{"formula": "GaCr2Ti2C3", "sg": "P6_3/mmc, hexagonal", "case": "j: 0.55, double counting: fixed, bands: pbesol, kelvin: 600", "xc": "PBEsol+DMFT at 600 K with J = 0.55 eV and a fixed double counting, paramagnetic", "band gap of the paramagnetic state from DMFT [eV]": 0.0, "DMFT quasiparticle mass enhancement m*/m_b": 1.54, "Sommerfeld parameter γ per f.u. in dynamical mean-field theory (DMFT) [mJ/(mol K²)]": 19.0, "max. long-lived local moment m_z (DMFT, PM phase) [Bohr magnetons]": 0.63, "largest equal-time local moment ⟨m_z²⟩^(1/2) from dynamical mean-field theory (DMFT) [Bohr magnetons]": 1.97}
{"formula": "Co2CuSe2", "sg": "P-4m2, tetragonal", "case": "double counting: fixed, bands: pbesol, kelvin: 600", "xc": "PBEsol+DMFT at 600 K with a fixed double counting, paramagnetic", "band gap of the paramagnetic state from DMFT [eV]": 0.0, "DMFT quasiparticle mass enhancement m*/m_b": 3.17, "Sommerfeld parameter γ per f.u. in dynamical mean-field theory (DMFT) [mJ/(mol K²)]": 61.9, "max. long-lived local moment m_z (DMFT, PM phase) [Bohr magnetons]": 1.28, "largest equal-time local moment ⟨m_z²⟩^(1/2) from dynamical mean-field theory (DMFT) [Bohr magnetons]": 1.78}
{"formula": "GaMnV2", "sg": "Immm, orthorhombic", "xc": "PBEsol+DMFT at 600 K with a fixed double counting, paramagnetic", "band gap of the paramagnetic state from DMFT [eV]": 0.0, "DMFT quasiparticle mass enhancement m*/m_b": 2.17, "Sommerfeld parameter γ per f.u. in dynamical mean-field theory (DMFT) [mJ/(mol K²)]": 26.7, "largest equal-time local moment ⟨m_z²⟩^(1/2) from dynamical mean-field theory (DMFT) [Bohr magnetons]": 2.38, "long-time μ_loc (DMFT) [Bohr magnetons]": 1.33}
{"formula": "Co3W", "sg": "P-6m2, hexagonal", "xc": "r2SCAN+DMFT at 600 K with a fixed double counting, paramagnetic", "band gap of the paramagnetic state from DMFT [eV]": 0.0, "largest equal-time local moment ⟨m_z²⟩^(1/2) from dynamical mean-field theory (DMFT) [Bohr magnetons]": 1.57, "max. long-lived local moment m_z (DMFT, PM phase) [Bohr magnetons]": 0.70}
{"formula": "AlB2-type manganese diboride", "case": "double counting: fixed, bands: pbesol, kelvin: 600", "xc": "PBEsol+DMFT at 600 K with a fixed double counting, paramagnetic", "band gap of the paramagnetic state from DMFT [eV]": 0.0, "long-time μ_loc (DMFT) [Bohr magnetons]": 1.85, "largest equal-time local moment ⟨m_z²⟩^(1/2) from dynamical mean-field theory (DMFT) [Bohr magnetons]": 2.52, "experiment": "MnB2 (P6/mmm): band gap 0 eV (a metal, no gap)"}
{"formula": "FeCo8", "sg": "I4/mmm", "xc": "PBEsol+DMFT at 600 K with a fixed double counting, paramagnetic", "band gap of the paramagnetic state from DMFT [eV]": 0.0, "largest equal-time local moment ⟨m_z²⟩^(1/2) from dynamical mean-field theory (DMFT) [Bohr magnetons]": 2.46, "max. long-lived local moment m_z (DMFT, PM phase) [Bohr magnetons]": 1.90}
{"formula": "Al3NiHf2", "sg": "R-3m, rhombohedral", "xc": "r2SCAN+DMFT at 600 K with a fixed double counting, paramagnetic", "band gap of the paramagnetic state from DMFT [eV]": 0.0, "DMFT quasiparticle mass enhancement m*/m_b": 1.05, "Sommerfeld parameter γ per f.u. in dynamical mean-field theory (DMFT) [mJ/(mol K²)]": 9.3, "largest equal-time local moment ⟨m_z²⟩^(1/2) from dynamical mean-field theory (DMFT) [Bohr magnetons]": 1.00, "max. long-lived local moment m_z (DMFT, PM phase) [Bohr magnetons]": 0.07}